First-principles data

Crystal; Symmetry; Functional; Result
CoThGe3; No. 107; r²SCAN; "phonon-limited resistivity at 300 K along the best direction in r2SCAN 19.04 μΩ cm; ratio of the highest to the lowest resistivity by direction in r2SCAN 2.96; phonon-limited resistivity at 77 K by Ziman's formula in r2SCAN 3.97 μΩ cm; rise of the phonon-limited resistivity with temperature at 300 K in r2SCAN 0.361 % per K; Drude lifetime of the electrons at 300 K in r2SCAN 14.9 fs; plasma energy in r2SCAN 3.67 eV"
RhTaSi; No. 62; r²SCAN; phonon-limited resistivity at 300 K along the best direction in r2SCAN 43.47 μΩ cm
In7GeO12; R-3; r²SCAN; "phonon-limited resistivity at 300 K along the best direction in r2SCAN 11.16 μΩ cm; ratio of the highest to the lowest resistivity by direction in r2SCAN 1.07; phonon-limited resistivity at 77 K by Ziman's formula 0.42 μΩ cm; rise of the phonon-limited resistivity with temperature at 300 K in r2SCAN 0.541 % per K; Drude lifetime of the electrons at 300 K in r2SCAN 47.7 fs; plasma energy in r2SCAN 2.97 eV"